According to GGA-PBE, the titanium chromium nitride TiCrN2 [P3m1] has a cell volume V of 45.96 Å³ and a number of atoms in the cell of 4.
According to r²SCAN, intermetallic Ca2RuIn [Fm-3m] has a unit-cell volume (Z = 4) of 378.2 Å³ and a volume per atom of 23.64 Å³.
At the SevenNet-0+D3(BJ) (machine-learned potential) level, alpha-V2O5 [Pmmn] shows a unit cell volume of 184.5 Å³ and a number of formula units Z of 2.
At the r2SCAN+rVV10 level, the strontium tin germanide SrSnGe3 [R-3m] shows a unit cell volume (hexagonal axes, 30 atoms) of 799.8 Å³.
According to GGA-PBEsol, the magnesium tantalum oxide Mg3TaO4 [Cmmm] has a unit cell volume (16 atoms) of 157.2 Å³.
According to r2SCAN+U, Cs3NiO6 [P-1] has a volume of the conventional unit cell of 531.8 Å³ and a number of atoms in the cell of 20.
According to GGA-PBEsol, Sn3Ge2C3 [R3m] has a unit cell volume (hexagonal axes) of 420.2 Å³, a number of formula units Z of 3 and a volume per atom of 17.51 Å³.
According to r²SCAN, hcp Re [P6_3/mmc] has a conventional cell volume (2 atoms) of 29.40 Å³.
At the r²SCAN level, the actinium copper oxide Ac2CuO4 [I4/mmm] shows a unit cell volume (Z = 2) of 220.8 Å³.
At the r²SCAN level, the sodium iron zirconium fluoride NaFeZr2F11 [C2/m] shows a unit cell volume of 431.4 Å³ and a number of atoms in the cell of 30.
According to GGA-PBEsol, Sc2SeTe [R-3m] has a volume of the conventional unit cell (hexagonal axes) of 263.7 Å³ and a number of formula units Z of 3.
At the rev-vdW-DF2 level, the rubidium manganese phosphide RbMnP [P4/nmm] (remark: doubtful: this method may have relaxed the cell to another structure than the given one) shows a unit cell volume (6 atoms) of 169.4 Å³.
According to r2SCAN+rVV10, CsRbB2Br8 [P-3] has a cell volume of 389.6 Å³ and a number of atoms in the cell of 12.
According to r²SCAN, sillenite-type TiBi12O20 has a volume of the unit cell (66 atoms) of 1067 Å³.
According to PET-OMat-S+D3(BJ) (machine-learned potential), SnTiBr6 [C2/m] has a unit cell volume (16 atoms) of 491.3 Å³ and a volume per atom of 30.70 Å³.
At the GGA-PBEsol level, the niobium tantalum vanadium carbide NbTaV2C4 [C2/m] shows a conventional cell volume of 158.5 Å³ and a number of formula units Z of 2.
According to rVV10, Cu3GeO4 [Cm] has a unit cell volume (16 atoms) of 186.2 Å³.
At the GGA-PBEsol level, K2HgSnS2Te2 [Fmm2] shows a volume of the conventional unit cell (Z = 4) of 1167 Å³.
According to r²SCAN, Zr3Ru [Pm-3n] has a conventional cell volume (8 atoms) of 158.6 Å³.
At the PBE+D3(BJ) level, AlIn6As4Sb3 [Imm2] shows a unit-cell volume (Z = 2) of 857.6 Å³.
At the r²SCAN level, the zinc gallium phosphide ZnGa2P4 [Pna2_1] shows a unit cell volume of 562.8 Å³ and a number of formula units Z of 4.
At the rev-vdW-DF2 level, PSeBr [R3m] shows a unit cell volume (hexagonal axes, 9 atoms) of 216.6 Å³.
At the MACE-MPA-0 (machine-learned potential) level, the yttrium silver telluride YAgTe2 [P-42_1m] shows a volume of the unit cell of 239.4 Å³ and a number of formula units Z of 2.
According to GGA-PBEsol, the lutetium copper selenide LuCuSe2 [C2/m] has a unit cell volume of 341.3 Å³ and a number of formula units Z of 4.